{"compound": "RbAgInBr6", "space_group": "C2", "method": "r²SCAN+rVV10", "net spin moment [μB/atom]": 0.00}
{"compound": "Sr2LaF8", "space_group": "No. 71", "method": "r2SCAN", "vibrational free energy at 50 K [meV atom⁻¹]": 39, "vibrational free energy at 100 K [meV atom⁻¹]": 36, "vibrational free energy at 200 K [meV atom⁻¹]": 21, "vibrational free energy at 298 K [meV atom⁻¹]": -4, "vibrational free energy at 600 K [meV atom⁻¹]": -122, "vibrational free energy at 1000 K [meV atom⁻¹]": -337}
{"compound": "Cs6PdGe2S8", "space_group": "No. 2", "method": "HSE06", "calculated energy gap [eV]": 2.94}
{"compound": "CsIn2Sn2Br7", "space_group": "No. 44", "method": "r²SCAN+rVV10", "tin 5s band centre (filled states only, valence band top at zero) [eV]": -5.93, "5p orbital population per Sn atom (occupied states)": 1.6, "4p orbital population per Br atom (occupied states)": 5.4, "bromine 4p band centre (filled states only, valence band top at zero) [eV]": -3.00}